BaMg2In (P4/nmm) | DFT (r2SCAN) | optical absorption per unit volume of a small spherical particle in water between 400 and 700 nm: 24 μm²/μm³ | optical absorption per unit volume of a small spherical particle in water between 700 and 1350 nm: 5.1 μm²/μm³
RhIrCu (P4/nmm) | DFT (r2SCAN) | density of states at the Fermi level: 0.85 per eV per atom
TiMoTaC₃ (P3m1), -1% uniaxial strain along [0001] | M11-L | N(E) within ~0.2 eV of E_F: 0.423 states/eV per atom
V2Ni3 (Cmcm), (001) surface, 8.2 Å film | PBEsol+DMFT | maximum dynamically screened moment of a d shell in the paramagnetic state: 0.955 μ_B | maximum instantaneous local moment of a d shell: 2.195 μ_B | quasiparticle mass enhancement 1/Z: 1.678